| Compound | Symmetry | Functional | Remark | Total magnetic moment per formula unit [μ_B] |
|---|---|---|---|---|
| ScTi2As3Se6 | P-31m | DFT (r2SCAN) | - | 0.00 |
| NiCu₂O₄ | No. 2 | r2SCAN+U | - | 0.00 |
| NiPd₂Ta | No. 123 | DFT (r2SCAN) | another spin order may be lower | 0.81 |
| Cd₇Ag₅La | No. 44 | r2SCAN+rVV10 | - | 0.00 |
| AlFe₂B₂ | No. 65 | r2SCAN+SOC | - | 2.99 |
| Ir3Co | I4/mmm | vdW-DF-cx | - | 0.87 |
| quaternary Heusler AlCoMnV | No. 216 | DFT (r2SCAN) | - | 0.00 |
| Nb₂Na₅F₁₃ | No. 12 | DFT (r2SCAN) | - | 0.00 |
| SnHf₂N₄ | No. 227 | DFT (r2SCAN) | - | 0.00 |
| HgFePb₂O₄ | No. 123 | PBEsol+U | another spin order may be lower | 4.00 |
| TeO2 | P212121 | HSEsol | - | 0.00 |
| RhPb₁₅S₃₂ | No. 5 | hybrid DFT (HSE06) | the magnetic order is undecided | 1.00 |
| Pb₄Fe₂RuIrSr₂ | No. 21 | optB88-vdW | another spin order may be lower | 4.80 |
| AlGa₂U | No. 123 | DFT (r2SCAN) | - | 0.00 |
| Ga₉Cu₈Sr₂ | No. 166 | DFT (r2SCAN) | - | 0.00 |
| LiNa₄F₅ | No. 44 | DFT (r2SCAN) | - | 0.00 |
| Al₂Zn₃Te₆ | No. 146 | DFT (r2SCAN) | - | 0.00 |
| ZrS₃ | No. 11 | r2SCAN+rVV10 | - | 0.00 |
| Zr₃Si₂ | No. 127 | DFT (r2SCAN) | - | 0.00 |
| ThCuGeP | P4/nmm | DFT (r2SCAN) | - | 0.00 |
| antifluorite PbMg₂ | - | DFT (PBE) | - | 0.00 |
| Cr₃V₃C | No. 227 | DFT (r2SCAN) | - | 0.00 |
| FeBe₃CsF₉ | No. 1 | PBE+U | another spin order may be lower | 4.00 |
| FeMgSiO₄ | No. 74 | DFT (r2SCAN) | - | 0.00 |
| CuPtTi | No. 107 | DFT (r2SCAN) | - | 0.00 |
| Lu₂SrS₄ | No. 62 | r2SCAN+rVV10 | - | 0.00 |
| WVS3Se | P3m1 | rVV10 | another spin order may be lower | 0.84 |
| Fe₃Tc₇ | No. 4 | DFT (r2SCAN) | the magnetic order is undecided | 5.94 |
| Cr₅Ag₂Li₂O₁₀ | No. 164 | r2SCAN+U | the magnetic order is undecided | 8.00 |
| Ni7Pt | Fm-3m | LAK | - | 6.10 |
| CrCoNi3 | P21/m | DFT (r2SCAN) | - | 3.22 |
| HgEu₃STe₃ | No. 160 | DFT (r2SCAN) | another spin order may be lower | 21.00 |